GaAlTeO6 in P42nm
functional: DFT-r2SCAN
remark: signs depend on the cell's orientation
ionic part of the EO coefficient r33: 0.06 pm/V
ionic part of the EO coefficient r13: -0.10 pm/V
ionic part of the EO coefficient r51: -0.07 pm/V

BaP in P-62m
functional: r²SCAN and r²SCAN+rVV10
remark: signs depend on the cell's orientation
ionic part of the EO coefficient r11: -0.34 pm/V

Pr3WO6(BO3) in P63
functional: DFT-r2SCAN
remark: signs depend on the cell's orientation
ionic part of the EO coefficient r33: 2.03 pm/V
ionic part of the EO coefficient r13: -0.09 pm/V
ionic part of the EO coefficient r41: -0.13 pm/V
ionic part of the EO coefficient r51: 0.06 pm/V

MgHgSi2As4 in I-4
functional: DFT-r2SCAN
remark: signs depend on the cell's orientation
ionic part of the EO coefficient r63: -0.59 pm/V
ionic part of the EO coefficient r41: -0.06 pm/V
ionic part of the EO coefficient r51: 0.00 pm/V
ionic part of the EO coefficient r13: -0.10 pm/V

Cd5OS4 in I-4m2
functional: DFT-r2SCAN
remark: signs depend on the cell's orientation
ionic part of the EO coefficient r13: 1.01 pm/V
ionic part of the EO coefficient r51: 0.71 pm/V

diarsenic pentaselenide (As2Se5) in Fdd2
functional: r²SCAN and r²SCAN+rVV10
remark: signs depend on the cell's orientation
ionic part of the EO coefficient r51: 2.65 pm/V
ionic part of the EO coefficient r42: -0.46 pm/V
ionic part of the EO coefficient r23: 0.00 pm/V
ionic part of the EO coefficient r13: 0.01 pm/V
ionic part of the EO coefficient r33: 0.06 pm/V

Sr2BiGaS5 in Cmc21
functional: r²SCAN and r²SCAN+rVV10
remark: signs depend on the cell's orientation
ionic part of the EO coefficient r51: -3.48 pm/V
ionic part of the EO coefficient r23: -2.15 pm/V
ionic part of the EO coefficient r33: -1.85 pm/V
ionic part of the EO coefficient r13: -1.48 pm/V
ionic part of the EO coefficient r42: 0.26 pm/V

Cu2CdSiSe2S2 in Fmm2
functional: DFT-r2SCAN
remark: signs depend on the cell's orientation
ionic part of the EO coefficient r42: -0.55 pm/V
ionic part of the EO coefficient r23: -0.23 pm/V
ionic part of the EO coefficient r51: 1.11 pm/V
ionic part of the EO coefficient r33: 0.36 pm/V
ionic part of the EO coefficient r13: 0.71 pm/V

KAs in P212121
functional: r²SCAN and r²SCAN+rVV10
remark: signs depend on the cell's orientation
ionic part of the EO coefficient r41: 0.59 pm/V
ionic part of the EO coefficient r52: 0.43 pm/V
ionic part of the EO coefficient r63: 0.10 pm/V

Zn3ScAlO6 in R3m
functional: DFT-r2SCAN
remark: signs depend on the cell's orientation
ionic part of the EO coefficient r13: -0.13 pm/V
ionic part of the EO coefficient r51: -0.01 pm/V
ionic part of the EO coefficient r22: -0.23 pm/V
ionic part of the EO coefficient r33: -0.15 pm/V

CuAuGa2O4 in P-6m2
functional: DFT-r2SCAN
remark: signs depend on the cell's orientation
ionic part of the EO coefficient r22: -0.01 pm/V

HgAsP in R3m
functional: r²SCAN and r²SCAN+rVV10
remark: signs depend on the cell's orientation
ionic part of the EO coefficient r33: 0.21 pm/V
ionic part of the EO coefficient r22: -0.25 pm/V
ionic part of the EO coefficient r51: 0.26 pm/V
ionic part of the EO coefficient r13: -0.06 pm/V

beryllium phosphinate (Be(H2PO2)2) in P41212
functional: r²SCAN and r²SCAN+rVV10
remark: signs depend on the cell's orientation
ionic part of the EO coefficient r41: 0.04 pm/V

Cd2TeS in P-4m2
functional: r²SCAN and r²SCAN+rVV10
remark: signs depend on the cell's orientation
ionic part of the EO coefficient r51: -0.85 pm/V
ionic part of the EO coefficient r13: -0.62 pm/V

lithium niobite (LiNbO2) in R3m
functional: DFT-r2SCAN
remark: signs depend on the cell's orientation
ionic part of the EO coefficient r22: -0.89 pm/V
ionic part of the EO coefficient r33: -0.31 pm/V
ionic part of the EO coefficient r51: 0.06 pm/V
ionic part of the EO coefficient r13: 0.03 pm/V

ordered MgTe0.75Se0.25 in P-4m2
functional: r²SCAN and r²SCAN+rVV10
remark: signs depend on the cell's orientation
ionic part of the EO coefficient r13: 0.46 pm/V
ionic part of the EO coefficient r51: 0.50 pm/V

Pb2(BO3)Br in P321
functional: DFT-r2SCAN
remark: signs depend on the cell's orientation
ionic part of the EO coefficient r11: 1.80 pm/V
ionic part of the EO coefficient r41: 0.36 pm/V

Bi3InSe6 in R3m
functional: r²SCAN and r²SCAN+rVV10
remark: signs depend on the cell's orientation
ionic part of the EO coefficient r33: -1.52 pm/V
ionic part of the EO coefficient r22: -1.54 pm/V
ionic part of the EO coefficient r51: 1.51 pm/V
ionic part of the EO coefficient r13: 0.15 pm/V

BiTeO4 in C2
functional: DFT-r2SCAN
remark: signs depend on the cell's orientation
ionic part of the EO coefficient r61: -8.70 pm/V
ionic part of the EO coefficient r22: -5.24 pm/V
ionic part of the EO coefficient r32: -3.27 pm/V
ionic part of the EO coefficient r12: -2.52 pm/V
ionic part of the EO coefficient r41: 2.49 pm/V
ionic part of the EO coefficient r43: -1.64 pm/V

Cu2GaAlS4 in I-42m
functional: DFT-r2SCAN
remark: signs depend on the cell's orientation
ionic part of the EO coefficient r41: 0.75 pm/V
ionic part of the EO coefficient r63: -0.04 pm/V

GeO2N in Pm
functional: r²SCAN and r²SCAN+rVV10
remark: signs depend on the cell's orientation
ionic part of the EO coefficient r11: 0.30 pm/V
ionic part of the EO coefficient r31: -0.84 pm/V
ionic part of the EO coefficient r33: 0.64 pm/V
ionic part of the EO coefficient r62: -0.37 pm/V
ionic part of the EO coefficient r13: -0.36 pm/V
ionic part of the EO coefficient r21: -0.02 pm/V

NaInBr4 in P212121
functional: r²SCAN and r²SCAN+rVV10
remark: signs depend on the cell's orientation
ionic part of the EO coefficient r63: -1.14 pm/V
ionic part of the EO coefficient r41: 0.47 pm/V
ionic part of the EO coefficient r52: -0.80 pm/V

TiO(IO3)2 in Cmc21
functional: r²SCAN and r²SCAN+rVV10
remark: signs depend on the cell's orientation
ionic part of the EO coefficient r33: 22.2 pm/V
ionic part of the EO coefficient r13: 7.09 pm/V
ionic part of the EO coefficient r51: 3.42 pm/V
ionic part of the EO coefficient r23: 1.90 pm/V
ionic part of the EO coefficient r42: 1.04 pm/V

YInS3 in Ama2
functional: r²SCAN and r²SCAN+rVV10
remark: signs depend on the cell's orientation
ionic part of the EO coefficient r33: 2.61 pm/V
ionic part of the EO coefficient r23: -2.69 pm/V
ionic part of the EO coefficient r51: -0.22 pm/V
ionic part of the EO coefficient r13: -0.10 pm/V
ionic part of the EO coefficient r42: -0.65 pm/V